According to HSE12, monoclinic Sr2CuF8 in C2/m has a net moment per formula unit of 1.00 μB. At the r²SCAN level, monoclinic Rb2ThF7 in C2/c shows a net moment per formula unit of 1.0 μB. According to r2SCAN+rVV10, NaHg2In2 in I4/mmm has a net moment per formula unit of 0.00 μB. According to HSE06, Ba3NiO4 in R-3c has a net moment per formula unit of 2.0 μB. At the r2SCAN+rVV10 level, AgBi2GaO5 in P4/nmm shows a net moment per formula unit of 0.00 μB. At the HISS level, V2Pt3Se5Te5 in Cm (remark: another spin order may be lower) shows a net moment per formula unit of 2.56 μB. According to rev-vdW-DF2, orthorhombic VS2 in Cmce (remark: another spin order may be lower) has a net moment per formula unit of 0.71 μB. According to r²SCAN, Pb2MoO5 in C2/m has a net moment per formula unit of 0.00 μB.